| crystal | space group | case | functional | remark | Seebeck coefficient at 300 K and a carrier concentration of 1e+18 cm⁻³ [μV K⁻¹] | Seebeck coefficient at 300 K and a carrier concentration of 1e+19 cm⁻³ [μV K⁻¹] | Seebeck coefficient at 300 K and a carrier concentration of 1e+20 cm⁻³ [μV K⁻¹] | Seebeck coefficient at 300 K and a carrier concentration of 1e+21 cm⁻³ [μV K⁻¹] |
|---|---|---|---|---|---|---|---|---|
| Ag2In2GeSe6 | Cc | hole carriers | r2SCAN + SOC | The undoped crystal's own electrons and holes change the coefficient by 10 μV/K or more up to 10¹⁹ per cm³ at 900 K, and the second set's often at heavier doping and lower temperature too. Those values, of which some even have their sign reversed, hang on the gap, and on giving electrons and holes the same relaxation time. r2SCAN usually makes a gap too narrow. HSE06 gives these bands a gap of 1.34 eV | 518 | 322 | 151 | 72 |
| MgPTe3 | C2/m | electrons | r2SCAN + SOC | The undoped crystal's own electrons and holes change the coefficient by 10 μV/K or more up to 10¹⁸ per cm³ at 900 K, and the second set's often at heavier doping and lower temperature too. Those values hang on the gap, and on giving electrons and holes the same relaxation time. r2SCAN usually makes a gap too narrow. HSE06 gives these bands a gap of 1.44 eV | -473 | -280 | -123 | -42 |